Computed values

Compound & Space group & System & Functional & Remark & Result \\
\hline
Mn3Ni2O8 & C2/m, monoclinic & - & r²SCAN+U & - & net magnetic moment 0.38 μB per atom \\
Fe2IrRh3Pt3 & Cm & +0.5% biaxial strain in the (010) plane & PBEsol+DMFT & not the ground state & largest lasting moment of a d shell in the paramagnet 2.510 μB; largest instantaneous moment of a d shell 2.783 μB \\
AlAu6Si & C2/m, monoclinic & - & a learned potential, on a structure that the potential relaxed and DFT didn't & - & volume by a learned potential, on a structure that it relaxed and DFT didn't 16.92 Å³ per atom; formation energy by a learned potential, on a structure that it relaxed and DFT didn't -0.059 eV per atom; energy above rivals by a learned potential, on a structure that it relaxed and DFT didn't 68 meV per atom \\
RuVNb & P4/nmm, tetragonal & - & r2SCAN & - & plasma frequency 4.60 eV; rms Fermi velocity 4.09 ×10⁵ m/s; resistivity times mean free path 10.4 ×10⁻¹⁶ Ω m²; lowest plasma frequency 2.50 eV; highest plasma frequency 5.34 eV; resistivity times mean free path along best axis 7.69 ×10⁻¹⁶ Ω m² \\
Cu3Li4RbF12 & Im-3, cubic & - & r2SCAN & - & unscreened plasma energy of free electrons 0.18 eV; interband onset 3.22 eV; sunlight absorbed by an opaque piece 93 %; daylight through a 10 nm film 94 %; mean interband ε2 from 800 to 2500 nm 0.08 \\
Ba2CuB2O6 & C2/m, monoclinic & - & r2SCAN & - & electron density of states mass 15 m_e; effective density of conduction states at 300 K 1.5e+21 per cm³; distance to the next conduction band of its spin 2.55 eV; hole mass 8.0 m_e; hole density of states mass 17 m_e; effective density of valence states at 300 K 1.8e+21 per cm³ \\
Rh3AlBi2 & P-62m & - & rev-vdW-DF2 & - & density 10.29 g/cm³; energy above competing phases 327 meV/atom; states at Fermi level 0.45 per eV per atom \\
VAg3F8 & C222, orthorhombic & - & r2SCAN & has imaginary modes & most imaginary phonon frequency -69 cm-1 \\
V7Ge & Pm-3, cubic & - & r2SCAN & - & states at the Fermi level 0.88 per eV per atom \\
Al2ZnRhSr & I4mm, tetragonal & - & HSEsol & - & lowest optical phonon at the zone centre (negative if imaginary) 109.5 cm⁻¹ \\
mascagnite (diammonium sulfate) & - & - & r²SCAN+rVV10 shifted to the HSE06 gap & - & onset of direct absorption at 1 per μm 8.54 eV; computed onset above band gap 1.39 eV; onset of direct absorption at 10 per μm 9.20 eV; direct absorption at 589 nm 0.00 per μm; efficiency of an ideal solar cell 0.5 μm thick by direct absorption 0.0 % \\
IrTiF5 & R-3, rhombohedral & nonmagnetic calculation & r²SCAN+U & - & density 5.43 g/cm³; states at Fermi level 0.664 per eV per atom \\